Calculated properties

At the r2SCAN meta-GGA level, orthorhombic TaCrCuS4 (space group Imma, no. 74) shows a volume dependence of the magnetic moment, ∂ln m/∂ln V of 0.57 and a bulk modulus (K) of 102 GPa. At the r2SCAN meta-GGA level, tetragonal Co4ZrSi2 (space group P42/mnm, no. 136) shows a volume dependence of the magnetic moment, ∂ln m/∂ln V of 1.93 and a bulk modulus (K) of 177 GPa.